bismuth copper oxyselenide (P4/nmm), copper-on-bismuth antisite (CuBi) by r2SCAN with HSE06 band edges (remark: further charges may be stable) => transition level above valence band (-1/-2) 0.76 eV, transition level below conduction band (-1/-2) 0.37 eV
RbCu2VS4 (Ama2), copper vacancy defect (Va_Cu), 4a site at (0, 0, 0.26) by r2SCAN with HSE06 band edges => transition level above valence band (0/-1) 0.12 eV, transition level below conduction band (0/-1) 2.03 eV
ordered Mg0.8Zn0.2Se (R3m), magnesium vacancy defect (VMg), 3a site at (0, 0, 0.4) by DFT-HSE06 => transition level above valence band (-1/-2) 1.39 eV, transition level below conduction band (-1/-2) 1.66 eV
ZnTe (F-43m), vacancy of Zn next to a vacancy of Zn by DFT-HSE06 (remark: v_Zn–v_Zn can rearrange into a lower defect) => transition level above valence band (-2/-3) 1.14 eV, transition level below conduction band (-2/-3) 1.10 eV, transition level above valence band (-3/-4) 1.73 eV, transition level below conduction band (-3/-4) 0.51 eV
Rb4Mg3H10 (Cmce), magnesium vacancy defect (VMg), 4a site at (0, 0, 0) by DFT-HSE06 => transition level above valence band (+2/0) 2.04 eV, transition level below conduction band (+2/0) 2.43 eV, transition level above valence band (0/-2) 3.00 eV, transition level below conduction band (0/-2) 1.47 eV
Mg2InPN4 (Pmn2_1), magnesium-site lithium (LiMg) by r2SCAN with HSE06 band edges (remark: further charges may be stable) => transition level above valence band (0/-1) 0.94 eV, transition level below conduction band (0/-1) 2.28 eV
B3 magnesium telluride, tellurium-site antimony (SbTe) by DD-RSH-CAM => transition level above valence band (+3/+1) 0.35 eV, transition level below conduction band (+3/+1) 3.68 eV, transition level above valence band (+1/0) 1.07 eV, transition level below conduction band (+1/0) 2.96 eV, transition level above valence band (0/-1) 1.39 eV, transition level below conduction band (0/-1) 2.64 eV
ordered CdSe0.75S0.25 (Pmn2_1), cadmium vacancy defect (VCd), 2a site at (0, 0.16, 0) by DFT-HSE06 (remark: further charges may be stable) => transition level above valence band (+2/0) 0.60 eV, transition level below conduction band (+2/0) 1.12 eV, transition level above valence band (0/-2) 0.87 eV, transition level below conduction band (0/-2) 0.86 eV
Ta2Ni3S8 (Pbam), tantalum vacancy defect (VTa) by DFT-HSE06 => transition level above valence band (+1/-1) 0.79 eV, transition level below conduction band (+1/-1) 0.30 eV, transition level above valence band (-1/-2) 1.06 eV, transition level below conduction band (-1/-2) 0.03 eV
BiZn2VO6 (P-1), vanadium vacancy defect (Va_V) by DFT-HSE06 => transition level above valence band (-1/-2) 2.17 eV, transition level below conduction band (-1/-2) 1.87 eV
ordered inverse spinel zinc orthotitanate, hydrogen in an interstitial position (H_i) by DFT-HSE06 => transition level above valence band (+1/0) 3.62 eV, transition level below conduction band (+1/0) 0.54 eV
beta-Ga2O3 (C2/m), Au on Ga's site, site 4i at 0.34 0 0.19 by r2SCAN with HSE06 band edges => transition level above valence band (+2/+1) 1.45 eV, transition level below conduction band (+2/+1) 2.73 eV, transition level above valence band (+1/0) 2.26 eV, transition level below conduction band (+1/0) 1.92 eV, transition level above valence band (0/-1) 3.27 eV, transition level below conduction band (0/-1) 0.91 eV
TmAgSe2 (P2_12_12_1), silver vacancy defect (VAg) by DFT-HSE06 (remark: 4f levels left out) => transition level above valence band (0/-1) 0.03 eV, transition level below conduction band (0/-1) 2.02 eV
tetragonal erbium pyrogermanate, erbium-site magnesium (MgEr) by r2SCAN with HSE06 band edges (remark: 4f levels left out) => transition level above valence band (0/-1) 1.66 eV, transition level below conduction band (0/-1) 4.11 eV
BeCdSn2As4 (I-4), tin-site aluminum (AlSn), 2d site at (0, 0.5, 0.75) by r2SCAN+rVV10 with HSE06 band edges => transition level above valence band (0/-1) 0.02 eV, transition level below conduction band (0/-1) 0.81 eV
cubic spinel zinc gallate, oxygen-site fluorine (FO) by DFT-HSE06 (remark: further charges may be stable) => transition level above valence band (+1/0) 4.37 eV, transition level below conduction band (+1/0) 0.03 eV
chalcopyrite BeSnAs2 (I-42d), Er dopant on a Sn site by DFT-HSE06 (remark: 4f levels left out) => transition level above valence band (0/-1) 0.03 eV, transition level below conduction band (0/-1) 1.31 eV
BaAl4S7 (Pmn2_1), hydrogen in an interstitial position (H_i) by DFT-HSE06 => transition level above valence band (+1/-1) 2.37 eV, transition level below conduction band (+1/-1) 1.78 eV
BaZnAsF (P4/nmm), F vacancy by DFT-HSE06 => transition level above valence band (+1/0) 0.99 eV, transition level below conduction band (+1/0) 0.01 eV
Mg2NbN3 (C2/c), N vacancy, site 8f at 0.16 0.43 0.07 by DD-RSH-CAM (remark: further charges may be stable) => transition level above valence band (+3/+2) 0.71 eV, transition level below conduction band (+3/+2) 2.09 eV, transition level above valence band (+2/+1) 1.22 eV, transition level below conduction band (+2/+1) 1.58 eV
red zinc diphosphide, phosphorus-site carbon (CP), 8b site (0.01, 0.02, 0.37) by r2SCAN with HSE06 band edges => transition level above valence band (0/-1) 0.54 eV, transition level below conduction band (0/-1) 1.61 eV
CuAlTeSe (Cc), N on Se's site by r2SCAN with HSE06 band edges => transition level above valence band (0/-1) 0.07 eV, transition level below conduction band (0/-1) 2.09 eV
beta-MgMoO4 (C2/m), Li on Mg's site, site 4g at 0 0.18 0 by DFT-HSE06 => transition level above valence band (+1/-1) 1.10 eV, transition level below conduction band (+1/-1) 4.10 eV
α-aluminum oxide (R-3c), oxygen-site fluorine next to aluminum-site hafnium (FO–HfAl) by DFT-HSE06 => transition level above valence band (+2/+1) 5.98 eV, transition level below conduction band (+2/+1) 2.13 eV, transition level above valence band (+1/0) 6.34 eV, transition level below conduction band (+1/0) 1.77 eV, transition level above valence band (0/-1) 6.64 eV, transition level below conduction band (0/-1) 1.46 eV